{"formula": "LiBC (lithium borocarbide)", "sg": "P63/mmc", "xc": "r²SCAN's bands fitted to HSE06's (with spin-orbit coupling)", "HSE06+SOC band gap of the bands used [eV]": 1.58}